## C22H30N2O12 [P-1]
r2SCAN+rVV10 results
ΔHf: -0.48 eV atom⁻¹

## Mg4Ti3VN8 [R-3m]
PBEsol results
ΔHf: -1.35 eV atom⁻¹

## NbCuIn2 [P4/mmm]
HSE06 results
ΔHf: -0.05 eV atom⁻¹

## Ba1 K2 O4 Pt1 [I-4m2]
r2SCAN+D3(BJ)-ATM results
ΔHf: -1.63 eV atom⁻¹